[PET-MAD-S 1.6 (machine-learned potential)] monoclinic AgAlHg2S2Se2 (Cm): cell volume per atom = 25.4 Å³/atom